{"formula": "CsPuCl6", "sg": "C2/m", "xc": "r2SCAN+rVV10 shifted to the HSE06 gap", "refractive index for 589 nm light polarised at an angle of 24° to the a-axis": 1.99, "nb(589 nm)": 2.01, "n(589 nm) at 52° from c": 2.02}
{"formula": "Co7H4O24P6", "sg": "P-1", "xc": "r2SCAN+U shifted to the HSE06 gap", "refractive index for 589 nm light polarised at an angle of 33° to the a-axis": 1.71, "n(589 nm) at 35° from c": 1.73, "principal refractive index at 589 nm (33° from b)": 1.75}
{"formula": "AgVO3", "sg": "R-3", "xc": "r2SCAN shifted to the HSE06 gap", "n(E ⊥ c) at 589 nm": 2.97, "index of refraction along c at a wavelength of 589 nm": 2.70}
{"formula": "Cl6CoCsRu", "sg": "C2", "xc": "r2SCAN+U+rVV10 shifted to the HSE06 gap", "n(589 nm) at 13° from c": 1.83, "refractive index for 589 nm light polarised at an angle of 13° to the a-axis": 1.91, "nb(589 nm)": 1.95}
{"formula": "C4H6O2N2", "sg": "P2_1/c", "xc": "r2SCAN+rVV10 shifted to the HSE06 gap", "refractive index for 589 nm light polarised at an angle of 39° to the a-axis": 1.53, "n(589 nm) at 44° from c": 1.73, "nb(589 nm)": 1.85}
{"formula": "FrCa(CO3)F", "sg": "P-62m", "xc": "r2SCAN shifted to the HSE06 gap", "n(E ⊥ c) at 589 nm": 1.67, "index of refraction along c at a wavelength of 589 nm": 1.56}
{"formula": "CsAg2InBr6", "sg": "R3", "xc": "r2SCAN+rVV10 shifted to the HSE06 gap", "n(E ⊥ c) at 589 nm": 2.09, "index of refraction along c at a wavelength of 589 nm": 2.10}
{"formula": "Na3S6Sm2Y", "sg": "C2/m", "xc": "r2SCAN shifted to the HSE06 gap", "refractive index n for 589 nm light polarised normal to (001)": 2.23, "a-axis refractive index at 589 nm": 2.38, "nb(589 nm)": 2.38}
{"formula": "C11H12N4O8Zn2", "sg": "P-1", "xc": "r2SCAN+rVV10 shifted to the HSE06 gap", "n(589 nm) at 37° from c": 1.57, "refractive index for 589 nm light polarised at an angle of 46° to the a-axis": 1.85, "principal refractive index at 589 nm (10° from b)": 1.94}
{"formula": "C10H12Cl4CoN2", "sg": "P-1", "xc": "r2SCAN+rVV10 shifted to the HSE06 gap", "n(589 nm) at 40° from c": 1.59, "principal refractive index at 589 nm (34° from b)": 1.76, "refractive index for 589 nm light polarised at an angle of 12° to the a-axis": 1.78}
{"formula": "C6H4CuN6O2", "sg": "P2_1/m", "xc": "r2SCAN+rVV10 shifted to the HSE06 gap", "nb(589 nm)": 1.67, "a-axis refractive index at 589 nm": 1.69, "refractive index n for 589 nm light polarised normal to (001)": 1.81}
{"formula": "Cl4CsKPb", "sg": "I4mm", "xc": "r2SCAN shifted to the HSE06 gap+SOC", "n(E ⊥ c) at 589 nm": 1.94, "index of refraction along c at a wavelength of 589 nm": 1.82}
{"formula": "C13H12O2S2", "sg": "P21", "xc": "r2SCAN+rVV10 shifted to the HSE06 gap", "refractive index for 589 nm light polarised at an angle of 47° to the a-axis": 1.90, "nb(589 nm)": 1.92, "n(589 nm) at 33° from c": 2.10}
{"formula": "Bi2Ca2OSr2", "sg": "I4/mmm", "xc": "r2SCAN+rVV10 shifted to the HSE06 gap", "n(E ⊥ c) at 589 nm": 3.43, "index of refraction along c at a wavelength of 589 nm": 3.34}
{"formula": "C10H11AuIN3", "sg": "P-1", "xc": "r2SCAN+rVV10 shifted to the HSE06 gap", "principal refractive index at 589 nm (17° from b)": 1.88, "refractive index for 589 nm light polarised at an angle of 25° to the a-axis": 2.01, "n(589 nm) at 12° from c": 2.03}
{"formula": "FrI3Ti", "sg": "C2/m", "xc": "r2SCAN+U+rVV10 shifted to the HSE06 gap", "refractive index for 589 nm light polarised at an angle of 15° to the a-axis": 2.07, "principal refractive index at 589 nm (14° from b)": 2.08, "n(589 nm) at 6° from c": 2.22}